r²SCAN predicts that Hf3Y2O9 [#2] has an electronic part of the relative permittivity (ε_el) of 4.31, a frequency of the lowest-lying optic mode at the zone centre of 82 cm⁻¹, a highest zone-centre vibrational frequency including the LO shift of 799 cm⁻¹ and a mean wavenumber of the polar vibrational modes of 174 cm⁻¹.

r2SCAN+rVV10 gives PtPdBa4 [#12] an elastic modulus c44 of 11.6 GPa, an elastic modulus c55 of 8.6 GPa, an elastic modulus c66 of 2.7 GPa, an elastic modulus c15 of -0.9 GPa, an elastic modulus c25 of 0.1 GPa and an elastic modulus c35 of -6.3 GPa.

r²SCAN predicts that BeAl2Se4 [Fd-3m] has a mass density of 4.59 g/cc, a decomposition energy ΔE_d (compound minus competing phases) of 64 meV/atom and a cohesion energy of 3.95 eV/atom.

r2SCAN with HSE06 band edges predicts that a native Li interstitial in ScLiO2 [#141] (remark: further charges may be stable) has a (+/0) thermodynamic transition level above the valence band edge of 5.27 eV and a (+/0) thermodynamic transition level below the conduction band edge of 0.49 eV.

r2SCAN+rVV10 gives C7H6N2S3 [#14] a Bader partial charge averaged over C sites of -0.02 e, a Bader partial charge averaged over H sites of 0.31 e, a Bader partial charge averaged over N sites of -1.23 e and a Bader partial charge averaged over S sites of 0.24 e.

r2SCAN+rVV10 gives BiPt2Te [#164] a density of states at the Fermi level with spin-orbit coupling of 0.51 per eV per atom.

r²SCAN gives Sn2Ga6Zn [#12] a Drude plasma frequency of 6.74 eV, a r.m.s. Fermi speed of 10.1 ×10⁵ m/s, a figure of merit ρ_0λ of 11.6 ×10⁻¹⁶ Ω m², a minimum plasma frequency of 6.04 eV, a largest intraband plasma frequency of 7.09 eV and a best-axis ρλ of 10.3 ×10⁻¹⁶ Ω m².

r2SCAN+U ΔSCF, scaled to measurement predicts that high-temperature BaGeO3 has an estimated position of the lowest-energy 4f–5d absorption of trivalent cerium of 3.76 eV.

PBEsol predicts that LaYCdZn [P4mm] has a C13 of 49.22 GPa, a C33 of 72.82 GPa, a C44 of 34.24 GPa, a directionally averaged bare plasma frequency of 3.145 eV, an in-plane Drude plasma frequency of 2.903 eV and a free-carrier plasma energy in the c direction of 3.581 eV.

r²SCAN gives PtPdNa2O4 [#10] a distance to the convex hull of 32 meV/atom, a cohesion energy of 4.04 eV/atom, a mass density of 7.13 g/cc and a formation energy with SOC of -1.138 eV/atom.

HSE06 gives RaCmF5 [#15] a theoretical VBM–CBM gap of 6.92 eV.

HSE06 + SOC gives electrons in the conduction band of TiCs3F7 [#127] (remark: The electrons are so heavy that they may hop rather than move in bands, which the calculation assumes) a thermopower at 900 K for a doping level of 1e+18 cm⁻³ of -867 uV/K, a thermopower at 900 K for a doping level of 1e+19 cm⁻³ of -668 uV/K, a thermopower at 900 K for a doping level of 1e+20 cm⁻³ of -470 uV/K and a thermopower at 900 K for a doping level of 1e+21 cm⁻³ of -269 uV/K.

SevenNet-l3i5 (machine-learned potential) predicts that Rh2SrB2N [#139] (at 5 GPa) has a minimum optical phonon frequency ω_min at the Γ point (imaginary modes negative) of 113.8 cm⁻¹.

HSE06 gives ZnCuNb [#187] a density of electronic states g(E) within roughly 0.2 eV on either side of the Fermi level of 0.505 states/eV per atom and a mean carrier speed at the Fermi energy of 3.802 10⁵ m/s.

r2SCAN+rVV10 predicts that SnTl2As2O6 [#164] has a monolayer ionization energy of 5.58 eV, an electron affinity of an isolated layer of 1.96 eV, a layer thickness z_max − z_min from atomic coordinates of 5.07 Å, a strain ε of the layer when freed from the bulk of -0.3 %, a basal spacing of the crystal of 6.80 Å and a closest interlayer contact distance of 3.33 Å.

r²SCAN predicts that Y4GaN3 [P63/mmc] has a K_0 of 123 GPa.